Calculated properties

r2SCAN+rVV10 shifted to the HSE06 gap gives K$_2$SiO$_2$(OH)$_2$·5H$_2$O in P2$_1$ a refractive index at long wavelengths of 1.49, an electronic permittivity of 2.21, a refractive index at 589 nm of 1.50, a birefringence at long wavelengths of 0.010, a birefringence at 589 nm of 0.010 and a Abbe number of 80.
r2SCAN predicts that Ni$_9$FeGe$_2$ in P4/mmm has a log moment slope with log volume of 0.63 and a hydrostatic bulk modulus of 212 GPa.